Crystal & Symmetry & Functional & Remark & Result \\
\hline
TaWCo & P3m1, no. 156 & DFT-PBE & another spin order may be lower & M$_{tot}$ per f.u. 0.85 Bohr magnetons \\
La$_{2}$PtCuGe$_{6}$ & P4mm, no. 99 & DFT-r2SCAN & - & total spin moment 0.00 μB per formula unit \\
O3-NaScO2 & R-3m & DFT-r2SCAN & - & magnetic moment 0.00 μB per formula unit \\
Li$_{3}$B$_{5}$O$_{9}$ & C2, no. 5 & DFT-r2SCAN & - & magnetic moment 0.00 μB/formula unit \\
Cd$_{2}$Ti$_{4}$N$_{3}$ & R$\bar{3}$m, no. 166 & DFT-r2SCAN & - & total spin moment per formula unit 0.00 μB \\
Pb$_{2}$GeCl$_{6}$ & P2$_{1}$/c, no. 14 & r2SCAN+rVV10 & - & total spin moment 0.00 μB per formula unit \\
LiTl$_{9}$Mn$_{3}$F$_{24}$ & R3m, no. 160 & r2SCAN+U & - & total magnetic moment 0.00 μB per formula unit \\
SmCuS$_{2}$ & P2$_{1}$/c, no. 14 & DFT-r2SCAN & 4f moments left out & net magnetic moment 0.00 μB/formula unit \\
YbNiInGa & Pnma, no. 62 & DFT-r2SCAN & - & total spin moment 0.00 μB per formula unit \\
TiGeBr$_{6}$ & P31m, no. 157 & HSE06+D3 & - & magnetic moment 0.00 μB per formula unit \\
ErCuO$_{3}$ & R$\bar{3}$c, no. 167 & WC & not the ground state & net magnetic moment 2.93 μB per formula unit \\
NaAgSnSe2 & Pmn21 & HSEsol & - & net magnetic moment 0.00 μB per formula unit \\
CaScNi3Si4 & Amm2 & DFT-r2SCAN & - & total magnetic moment 0.00 μB/formula unit \\
Sr$_{3}$NiNb$_{2}$O$_{9}$ & P$\bar{3}$m1, no. 164 & DFT-r2SCAN & other calculations of this phase find no net moment & total spin moment per formula unit 2.00 μB \\
Sc$_{3}$WO$_{6}$ & R$\bar{3}$, no. 148 & r2SCAN+U & - & net magnetic moment 0.00 μB per formula unit \\
Ir$_{2}$CrGaO$_{8}$ & Immm, no. 71 & DFT (LDA) & another spin order may be lower & total spin moment per formula unit 1.29 μB \\
Hg$_{2}$CdSeS$_{2}$ & Imm2, no. 44 & r2SCAN+rVV10 & - & net moment per formula unit 0.00 μB \\
RaAsS$_{3}$ & R$\bar{3}$m, no. 166 & r2SCAN+rVV10 & - & total spin moment 0.00 μB/formula unit \\
K$_{2}$ZrWO$_{6}$ & Fm$\bar{3}$m, no. 225 & DFT-r2SCAN & - & magnetic moment per formula unit 0.00 μB \\
LiNbN2 & P63/mmc & DFT-r2SCAN & - & magnetic moment per formula unit 0.00 μB \\
BaCu$_{3}$Ga$_{5}$ & R$\bar{3}$m, no. 166 & DFT-r2SCAN & - & total spin moment 0.00 μB/formula unit \\
Rb$_{2}$TlPuCl$_{6}$ & P2$_{1}$/c, no. 14 & r2SCAN+rVV10 & - & total magnetic moment per formula unit 5.0 μB \\
Cs$_{3}$CoF$_{6}$ & Fm$\bar{3}$m, no. 225 & DFT-HSE06 & not the ground state & magnetic moment 4.0 μB/formula unit \\
AgZn$_{2}$AlSe$_{4}$ & P$\bar{4}$2m, no. 111 & DFT-r2SCAN & - & total spin moment per formula unit 0.00 μB \\
ZnCl2 & Pna21 & DFT-r2SCAN & - & M$_{tot}$ per f.u. 0.00 Bohr magnetons \\
Ca4Lu2O7 & Cmcm & DFT-r2SCAN & - & net magnetic moment 0.00 μB/formula unit \\
Ca$_{4}$AuSb$_{3}$ & Cc, no. 9 & r2SCAN+rVV10 & - & total magnetic moment 0.00 μB/formula unit \\
WMn & Pm$\bar{3}$m, no. 221 & DFT-PBEsol & not the ground state; doubtful & net magnetic moment 0.58 μB/formula unit \\
Sc2O2(OH)F & Pm & DFT-r2SCAN & - & magnetic moment 0.00 μB/formula unit \\
K3CrS4 & Fmm2 & DFT-r2SCAN & - & magnetic moment 1.00 μB/formula unit \\
K$_{3}$TlO$_{3}$ & C2/m, no. 12 & DFT-r2SCAN & - & total magnetic moment per formula unit 0.00 μB \\
Ca$_{2}$Cu$_{2}$ThSe$_{5}$ & C2/m, no. 12 & r2SCAN+rVV10 & - & magnetic moment 0.00 μB per formula unit \\